tetragonal cesium potassium silver oxide (CsK2AgO2) (I4/mmm) | PBEsol | cell volume (12 atoms): 278.5 Å³
rhombohedral vanadium tungsten fluoride (VWF6) (R-3) | r2SCAN | cell volume (hexagonal axes): 321.6 Å³ | number of formula units Z: 3
orthorhombic intermetallic ZrAu2 (Cmmm) | PET-OMat-S (machine-learned potential) | cell volume: 112.0 Å³ | number of atoms in the cell: 6
trigonal Cd3Hg3S5Se (P3m1) | Stillinger-Weber (force field) | cell volume: 305.5 Å³ | number of formula units Z: 1
orthorhombic intermetallic AgAu5Cu10 (Immm) | PBEsol | cell volume: 438.3 Å³ | number of atoms in the cell: 32
tetragonal AlAs2B (P-4m2) | PBE | cell volume (Z = 1): 73.98 Å³ | volume per atom: 18.50 Å³
SrB2SnS6 (P-1) | SevenNet-l3i5+D3(BJ) (machine-learned potential) | cell volume: 221.9 Å³ | number of formula units Z: 1 | volume per atom: 22.19 Å³
monoclinic Cl2MgO8 (P2_1/c) | r2SCAN | cell volume (Z = 2): 282.9 Å³
monoclinic cesium rhodium fluoride (Cs3RhF6) (C2/m) | r2SCAN | cell volume (20 atoms): 426.2 Å³
tetragonal GeTe2 (I-42d) | r2SCAN+rVV10 | cell volume: 406.1 Å³ | number of formula units Z: 4
monoclinic ordered PtSSe0.5Te0.5 (Cm) | r2SCAN+rVV10 | cell volume: 245.0 Å³ | number of atoms in the cell: 12
TiTa3Nb2C3 (P3m1) | LDA | cell volume (9 atoms): 119.1 Å³ | volume per atom: 13.23 Å³